ordered Mg$_{0.5}$Zn$_{0.5}$Zr in P4mm | r2SCAN | calculated density: 5.51 g/cm³
Re-Fe-Ni compound ReFeNi$_2$ in Cmcm | r2SCAN | calculated density: 12.79 g/cm³ | ΔE vs. competing phases: 192 meV atom⁻¹ | cohesive energy of the solid: 5.31 eV/atom | density of states at the Fermi energy: 0.76 per eV per atom
NiIr in C2/m | r2SCAN | modulus of the Ni atomic spin moment with SO coupling: 0.53 μ_B | modulus of the Ir atomic spin moment with SO coupling: 0.13 μ_B
Pd-Pt-Zn compound Pd$_2$PtZn$_5$ in I4/mmm | r2SCAN | electric field gradient V$_{zz}$ at Pd: 7.66 ×10²¹ V/m² | EFG asymmetry parameter η at the Pd site: 0.00 | magnitude of the Pd quadrupole coupling constant: 122 MHz | highest NQR transition frequency for Pd: 36.7 MHz
lithium thallium bismuth chloride (Li$_2$TlBiCl$_6$) in R$\bar{3}$, neutral thallium interstitial ($\mathrm{Tl_{i}}$), 30-atom cell | r2SCAN | total spin magnetic moment of the cell: 1 μ_B | highest spin magnetic moment among all atomic sites: 0.381 μ_B
Rb2NaNbTe4 in I-42m | HSE06 | calculated minimum direct band gap: 1.56 eV | bandgap calculated with spin–orbit coupling (SOC): 1.41 eV | calculated minimum direct band gap with spin-orbit coupling: 1.41 eV
Sr-Ag compound Sr$_4$Ag in Pm$\bar{3}$m | r2SCAN | atomic volume: 49.9 A^3/atom
Cd8Te7Se in F-43m, In on Cd's site, site 16e at 0.13 0.13 0.13, in the growth that favours it most | r²SCAN+rVV10 with HSE06 band edges | defect formation energy ΔH$_D$,q (q = +1, E$_F$ = E$_V$): -0.84 eV | defect formation energy ΔH$_D$,q (q = 0, E$_F$ = E$_V$): 0.54 eV | defect formation energy ΔH$_D$,q (q = -1, E$_F$ = E$_V$): 2.69 eV
Rh₄TbB₄ in P4₂/nmc | r2SCAN | ε″(633 nm): 19
rock-salt ClCs in Fm$\bar{3}$m | r²SCAN+rVV10 | CBM effective mass: 0.42 m_0
CdN$_3$O$_6$Tl in R3, chlorine atom occupying an oxygen lattice site (ClO), site 9b at 0.0 0.77 0.29 | r²SCAN with HSE06 band edges | donor level (+1/0) above E$_v$: 1.09 eV | donor level (+1/0) below E$_c$: 2.76 eV | acceptor level (0/-1) above E$_v$: 2.13 eV | acceptor level (0/-1) below E$_c$: 1.72 eV
AlGaSb (Al content 25%)–Cd$_{0.375}$Mg$_{0.625}$S$_{0.0625}$Se$_{0.6875}$Te$_{0.25}$ heterointerface on GaSb(110) | HSE06 + spin-orbit coupling (remark: this method failed a lab check: barrier for electrons) | CBO (Cd$_{0.375}$Mg$_{0.625}$S$_{0.0625}$Se$_{0.6875}$Te$_{0.25}$ − Al$_{0.25}$Ga$_{0.75}$Sb): -0.330 eV